1. YGeTaO6 in P312: DFT (PBEsol) refractive index at a wavelength of 193 nm 2.260, optical constant k at λ = 193 nm 0.698, long-wavelength refractive index n∞ averaged over polarisation directions 2.113, refractive index difference ne − no -0.195
2. GaB3N3P in Amm2: DFT (PBEsol) refractive index at a wavelength of 193 nm 1.425, optical constant k at λ = 193 nm 1.456